DFT results

ordered TaGe0.5Si1.5 (space group P4mm, #99) by HSE06 => lowest optical phonon at the zone centre (negative if imaginary) 135.2 cm⁻¹
A15 V3Al, -0.75% uniaxial deformation along [110] by r2SCAN => lowest optical phonon at the zone centre (negative if imaginary) -28.05 cm⁻¹
B20 RuGe (space group P2_13, #198), -1% uniaxial deformation along [111] by PET-OMat-S (machine-learned potential) => lowest optical phonon at the zone centre (negative if imaginary) 106.9 cm⁻¹
InGaO3 II, -2.25% uniaxial deformation along [11-20] by PBEsol => lowest optical phonon at the zone centre (negative if imaginary) 80.85 cm⁻¹, mean electronic relative permittivity 4.578, long-wavelength refractive index (mean over directions) 2.140
NaGeH (space group P2_1/m, #11), in the NaSnH lattice by MACE-MPA-0 (machine-learned potential) => lowest optical phonon at the zone centre (negative if imaginary) 64.84 cm⁻¹
Cd5ZnSSe5 (space group R3, #146) by HSE06 => lowest optical phonon at the zone centre (negative if imaginary) 39.73 cm⁻¹
beta-PtO2, uniaxial ε_[001] = -4.5%, ε⊥ = 0 by PET-OMAD-S+D3(BJ) (machine-learned potential) => lowest optical phonon at the zone centre (negative if imaginary) 185.0 cm⁻¹
MgInGa4O8 (space group F-43m, #216) by HSE06 => lowest optical phonon at the zone centre (negative if imaginary) 130.9 cm⁻¹
rhombohedral KNbO3 (space group R3m), -0.5% biaxial strain in the (10-10) plane by r2SCAN => lowest optical phonon at the zone centre (negative if imaginary) 187.4 cm⁻¹
La2YSnN (space group P4/mmm) by PET-OMAD-S (machine-learned potential) => lowest optical phonon at the zone centre (negative if imaginary) 39.13 cm⁻¹
Sr6AsN (space group C2/m, #12) by r2SCAN => lowest optical phonon at the zone centre (negative if imaginary) 53.14 cm⁻¹
Ag2SiS3 (space group Cc, #9), -3% uniaxial deformation along [010] by PBEsol => lowest optical phonon at the zone centre (negative if imaginary) 29.57 cm⁻¹
ordered Cd0.25Zn0.75Se (space group R3m, #160) by r2SCAN => lowest optical phonon at the zone centre (negative if imaginary) 33.62 cm⁻¹
TaNb4CN4 (space group P3m1, #156) by PBEsol => lowest optical phonon at the zone centre (negative if imaginary) 96.44 cm⁻¹, resistivity from phonons at 300 K (in the basal plane) 15.93 μΩ cm, resistivity from phonons at 300 K (along c) 68.99 μΩ cm, electron-phonon coupling constant λ 0.202, electrons' mean free path at 300 K 9.904 nm
RuPt3 (space group Cmmm, #65) by BEEF-vdW => lowest optical phonon at the zone centre (negative if imaginary) 75.85 cm⁻¹
Pb2Sn2HgS5 (space group Cm, #8), biaxially strained by +1.5% in the (010) plane by PBEsol => lowest optical phonon at the zone centre (negative if imaginary) 21.96 cm⁻¹
V2Al (space group Cmcm, #63) by PBEsol => lowest optical phonon at the zone centre (negative if imaginary) 159.8 cm⁻¹
Ti4WC4 (space group I4/m, #87) by HSE06 => lowest optical phonon at the zone centre (negative if imaginary) 166.7 cm⁻¹
SiO2 (space group P2_1/c, #14), ε_biax = +1.5% in the (100) plane, all other strains zero by PBEsol => lowest optical phonon at the zone centre (negative if imaginary) 25.14 cm⁻¹, mean electronic relative permittivity 2.222, long-wavelength refractive index (mean over directions) 1.491 [experiment: unstrained SiO2 (amorphous): electronic permittivity 2.25, refractive index 1.45 (infrared)]
Al3BN2P2 (space group P-4m2, #115), at 12 gigapascals by r2SCAN => lowest optical phonon at the zone centre (negative if imaginary) 171.3 cm⁻¹
Y2Sc3In2N7 (space group R3m, #160) by r2SCAN => lowest optical phonon at the zone centre (negative if imaginary) 64.76 cm⁻¹, mean electronic relative permittivity 8.516, long-wavelength refractive index (mean over directions) 2.918
Sc3ZnAl3Si2 (space group P-62m, #189) by PET-OMat-S (machine-learned potential) => lowest optical phonon at the zone centre (negative if imaginary) 122.2 cm⁻¹
BaCu2Se2 (space group P-3m1), on the lattice of SrCu2Se2 by HSE06 => lowest optical phonon at the zone centre (negative if imaginary) 51.87 cm⁻¹
PdO2 (space group R-3m, #166), in the NiO2 lattice by rVV10 => lowest optical phonon at the zone centre (negative if imaginary) 501.6 cm⁻¹
Cd3Zn2Te5 (space group R3m) by PET-OMat-S (machine-learned potential) => lowest optical phonon at the zone centre (negative if imaginary) 22.48 cm⁻¹
Si2Se3 (space group R-3m, #166) by rVV10 => lowest optical phonon at the zone centre (negative if imaginary) -53.88 cm⁻¹
α-PbO2-type GeO2, shear strain of +1.8% between the [001] and [010] directions by PBEsol => lowest optical phonon at the zone centre (negative if imaginary) 185.7 cm⁻¹
Li2BaGeO4 (space group I-42m) by r2SCAN => lowest optical phonon at the zone centre (negative if imaginary) 128.5 cm⁻¹, mean electronic relative permittivity 3.182, long-wavelength refractive index (mean over directions) 1.784, birefringence (extraordinary less ordinary index) 0.020
OsPdBi (space group F-43m, #216) by PBEsol+SOC => lowest optical phonon at the zone centre (negative if imaginary) 141.3 cm⁻¹
gamma''-NbNi3 (space group I4/mmm), -1% uniaxial strain along [001] by PBEsol => lowest optical phonon at the zone centre (negative if imaginary) 187.2 cm⁻¹
KRuF6 (space group R-3, #148) by HSE06 => lowest optical phonon at the zone centre (negative if imaginary) 22.46 cm⁻¹
Zn4SSeTe2 (space group R3m, #160) by PET-OMat-S (machine-learned potential) => lowest optical phonon at the zone centre (negative if imaginary) 35.47 cm⁻¹